DFT results

Q: What does r2SCAN give for B33 TiNi (Cmcm)?
A: The energy of formation is -0.40 eV/atom.
Experimentally, TiNi (phase not stated) has a formation enthalpy of -16.05 kcal/mol, or -0.348 eV/atom (298 K).

Task: estimate the r2SCAN result for Cd2Pb3S2Te3 (R3m).
Answer: energy of formation -0.46 eV/atom

Q: What does r2SCAN give for BABF (No. 190)?
A: The energy of formation is -3.45 eV/atom.

Q: What does r2SCAN+U+rVV10 give for BiCuNi2O6 (R-3)?
A: The energy of formation is -1.00 eV/atom.

Q: What does r2SCAN give for Ge3Pb5 (R3m)?
A: The energy of formation is 0.27 eV/atom.

Task: estimate the r2SCAN+rVV10 result for BiAl2Se5 (No. 2).
Answer: energy of formation -0.67 eV/atom

Task: estimate the r2SCAN result for YAuSe2 (No. 113).
Answer: energy of formation -1.31 eV/atom

Q: What does r2SCAN give for PrLuO3 perovskite?
A: The energy of formation is -3.71 eV/atom.

Task: estimate the r2SCAN result for NaTlRuF6 (P312).
Answer: energy of formation -2.27 eV/atom

Task: estimate the PBEsol result for W4Si3Ge5 (No. 44).
Answer: energy of formation -0.17 eV/atom

Task: estimate the r2SCAN result for Ti4CrWGa4 (P4/m).
Answer: energy of formation -0.37 eV/atom

Q: What does r2SCANh give for Li3Ta3OS2F12 (No. 85)?
A: The energy of formation is -3.10 eV/atom.